Calculated properties

Formula  Space group  Theory  γ [mJ/(mol K²)]
PdNi2Ti  P4/mmm, tetragonal  PBEsol+DMFT  3.648